Compound & Symmetry & System & Functional & Remark & Result \\
\hline
amorphous germanium-arsenic-selenium-sulfur (27 at.% Ge, 23 at.% As, 31 at.% Se and 19 at.% S) & - & - & r2SCAN+rVV10 & a learned potential made the glass; its conductivities tend to be high & Cahill-Pohl lower limit to the thermal conductivity at 300 K 0.32 W/mK; Cahill–Pohl κ$_{min}$ in the high-temperature limit 0.33 W/mK; longitudinal wave velocity 2.59 km/s; shear wave velocity 1.42 km/s \\
Cr$_2$AlC(0001) [P6$_3$/mmc] on an Au(111) [Fm$\bar{3}$m] substrate, fit 2 & - & - & r2SCAN+rVV10 & - & work of separation 3.64 J/m^2; shortest nearest-neighbor distance across the interface 2.54 Å; Φ(Cr$_2$AlC) − Φ(Au) -0.524 eV \\
tetragonal ZrTaRu$_2$ & P4/mmm, No. 123 & uniaxial [100] strain of -1.2% & PET-OMat-S (machine-learned potential) & - & strain energy 1.638 meV/atom; uniaxial tensile stress (negative in compression) -2.667 GPa \\
tetragonal SrGa$_2$S$_4$ & I422, No. 97 & T = 600 K & r2SCAN & - & size of cubic forces relative to harmonic forces in per cent for classical thermal motion 25; 4ph percentage of the scattering rate of heat-carrying modes 16; coherences' conductivity κ$_C$ as a percentage of total lattice thermal conductivity 10 \\
hexagonal Th$_6$TcIn$_2$ & P$\bar{6}$2m, No. 189 & - & r2SCAN & - & number of electrons in occupied 6d states per Th atom 2.9; occupied Th 6d band center relative to the Fermi level -1.58 eV; number of electrons in occupied 5f states per Th atom 0.4; occupied Th 5f band center relative to the Fermi level -1.03 eV; number of electrons in occupied 4d states per Tc atom 6.1; occupied Tc 4d band center relative to the Fermi level -1.95 eV \\
tetragonal LaAgOTe & P4/nmm, No. 129 & missing La atom (v$_{La}$), at the allowed chemical potentials that minimize its formation energy & r2SCAN with HSE06 band edges & - & defect formation energy of the 0 charge state for E$_F$ at the valence band edge 2.73 eV; defect formation energy of the -1 charge state for E$_F$ at the valence band edge 2.76 eV; defect formation energy of the -2 charge state for E$_F$ at the valence band edge 2.86 eV; defect formation energy of the -3 charge state for E$_F$ at the valence band edge 3.09 eV \\
orthorhombic Cd$_3$ZnSe$_4$ & Amm2, No. 38 & applied [010]–[100] shear of +3.6% & HSE06 & - & lowest zone-centre optic mode frequency (negative when imaginary) 37.13 cm^-1 \\
SiO$_2$(10$\bar{1}$0) [P3$_2$21] on a RuAl(110) [Pm$\bar{3}$m] substrate & - & - & r2SCAN+rVV10 & an idealized interface; this method failed its lab check & ion-clamped inverse interfacial capacitance C$_i$⁻¹ -2.6 m²/F; added EOT (electronic response only) -0.9 Å \\
Sn3AsSe6 & P21/m & - & HSE06 & - & calculated energy gap including spin-orbit interaction 0.00 eV \\
Y8Ag2In & C2/m & - & r2SCAN & - & incompressibility 52 GPa \\
orthorhombic Nb$_4$P$_3$ & Cmcm, No. 63 & - & r2SCAN & - & number of electrons in occupied 4d states per Nb atom 4.4; occupied Nb 4d band center relative to the Fermi level -3.08 eV; number of electrons in occupied 3p states per P atom 3.5; occupied P 3p band center relative to the Fermi level -4.58 eV \\
trigonal Ga$_2$AlP$_3$ & P3m1, No. 156 & lattice parameters set to Ga$_2$AlAs$_3$ values & PBEsol & - & calculated minimum vertical band gap 0.994 eV \\
NaAlGeSe3 & P21/m & - & r2SCAN+rVV10 & - & cell volume per atom 22.9 Å³/atom \\
YIrZn4 & F-43m & - & r2SCAN & - & energy above the convex hull 0.0 meV/atom; atomization energy per atom 3.34 eV/atom; calculated density 9.84 g/cm3; heat of formation with spin-orbit effects included -0.481 eV/atom \\
Rb2ZrF6 & P-3m1 & - & MS2 & without LO-TO splitting & highest phonon wavenumber at q = 0 (without LO–TO splitting) 572 cm^-1 \\
tetragonal Mn$_2$Sb & P4/nmm, No. 129 & - & r2SCAN & - & unscreened plasma energy of the conduction electrons 2.86 eV; smallest principal Drude plasma energy ħω_p 2.58 eV; lowest plasmon frequency 15.39 eV; solar absorptance α$_s$ (opaque) 53 %; visible transmittance T$_{vis}$ at a film thickness of 10 nm 28 %; spectral width of the indefinite-permittivity range 0.00 eV \\
amorphous copper-zirconium-zinc-silicon alloy (31 at.% Cu, 27 at.% Zr, 26 at.% Zn and 16 at.% Si) & - & - & r2SCAN & a learned potential made the glass & mass density (ρ) 6.971 g/cm3; ΔE$_f$ -0.273 eV/atom \\
orthorhombic YF$_3$ & Pnma, No. 62 & T = 300 K & r2SCAN & - & lattice thermal conductivity 4.4 W/mK; isotope-pure lattice thermal conductivity (LTC) 4.4 W/mK; κ$_{ph}$ with boundary scattering for 100 nm grains 3.6 W/mK; phonon thermal diffusivity D$_{ph}$ 1.5 mm²/s; constant-volume heat capacity 2.96 MJ/(m³ K); specific-heat-weighted anharmonic phonon linewidth in percent of frequency 2.5 \\
K2H7P3O9 & P-1 & - & r2SCAN & - & mean atoms-in-molecules (AIM) basin volume for K 20.4 Å3; mean atoms-in-molecules (AIM) basin volume for H 5.3 Å3; mean atoms-in-molecules (AIM) basin volume for P 3.8 Å3; mean atoms-in-molecules (AIM) basin volume for O 18.8 Å3 \\
monoclinic Rb$_2$WCl$_6$ & C2/m, No. 12 & (110) surface plane, RbCl$_3$-terminated, with W beneath & r2SCAN+U+rVV10 & - & perpendicular relaxation of the outermost chlorine atoms away from the slab's central plane 0.03 Å; perpendicular relaxation of the outermost rubidium atoms away from the slab's central plane -0.18 Å \\
monoclinic TiPtAg$_2$ & P2$_1$/m, No. 11 & - & r2SCAN+rVV10 & - & formation energy from the elements -0.35 eV/atom \\
monoclinic RbSb$_2$ & C2/m, No. 12 & - & r2SCAN+SOC & The undoped crystal's own electrons and holes change the coefficient by 10 μV/K or more up to 10¹⁸ per cm³ at 600 K and up to 10¹⁹ at 900 K, and the second set's often at heavier doping and lower temperature too. Those values, of which some even have their sign reversed, hang on the gap, and on giving electrons and holes the same relaxation time. r2SCAN usually makes a gap too narrow. HSE06 gives these bands a gap of 0.83 eV & intrinsic S at T = 300 K (DOS scattering model) -606 uV/K; intrinsic S at T = 600 K (DOS scattering model) -66 uV/K; intrinsic S at T = 900 K (DOS scattering model) 45 uV/K \\
monoclinic CuInTeS & Cc, No. 9 & - & r2SCAN+SOC & The undoped crystal's own electrons and holes change the coefficient by 10 μV/K or more up to 10¹⁸ per cm³ at 600 K and up to 10¹⁹ at 900 K, and the second set's often at heavier doping and lower temperature too. Those values, of which some even have their sign reversed, hang on the gap, and on giving electrons and holes the same relaxation time. r2SCAN usually makes a gap too narrow. HSE06 gives these bands a gap of 1.00 eV & undoped electrical conductivity normalised by relaxation time τ (third principal axis, 300 K) 0.00026 ×10¹⁸ per Ω m s; undoped electrical conductivity normalised by relaxation time τ (third principal axis, 600 K) 0.050 ×10¹⁸ per Ω m s; undoped electrical conductivity normalised by relaxation time τ (third principal axis, 900 K) 0.36 ×10¹⁸ per Ω m s \\
Sc3PtZn3Si2 & P-62m & - & r2SCAN & - & number of electrons in occupied 3p states per Si atom 3.7; occupied Si 3p band center relative to the Fermi level -2.82 eV \\
hexagonal Ba$_3$InB$_9$O$_{18}$ & P6$_3$/m, No. 176 & - & r2SCAN & - & energy above the convex hull 4 meV/atom; atomization energy per atom 6.48 eV/atom; calculated density 4.12 g/cm3 \\
monoclinic Ca$_2$Co & C2/m, No. 12 & - & r2SCAN+rVV10 & - & normalized volume derivative of the magnetic moment, (V/M)(dM/dV) 0.65; bulk modulus −V(∂P/∂V) 19.9 GPa \\
tetragonal ZnSc$_5$Se$_4$ & I4/m, No. 87 & - & r2SCAN & - & incompressibility 81 GPa \\
Pbcn FeAl3Si2(001) on R-3m NiCl2(0001) & - & - & r2SCAN+rVV10 & - & shortest nearest-neighbor distance across the interface 3.06 Å; dipole potential step across the interface -0.89 eV \\
P63/mmc Mg(0001) on Fm-3m Na2Te(111) & - & - & r2SCAN+rVV10 & this method failed a lab check: work of separation & work of separation 0.294 J/m^2 \\
monoclinic PtP$_2$S$_6$ & C2, No. 5 & missing S atom (v$_{S}$), Wyck. 4c, x/a = 0.24, y/b = 0.84, z/c = 0.24 & r2SCAN+rVV10 with HSE06 band edges & further charges may be stable & photoluminescence linewidth at 300 K for recombination of a valence-band hole with the defect in charge state -1 0.24 eV \\
GaN(11$\bar{2}$0) [P6$_3$mc] contacted by B$_{13}$C$_2$(01$\bar{1}$2) [R$\bar{3}$m] & - & - & r2SCAN+rVV10 with HSE06 band edges & this method failed a lab check: a barrier's change between two metals on one substrate & n-SBH 1.16 eV; p-SBH 2.04 eV \\
Pd5Ga3 & Pbam & - & r2SCAN & - & N(E$_F$) 0.39 per eV per atom \\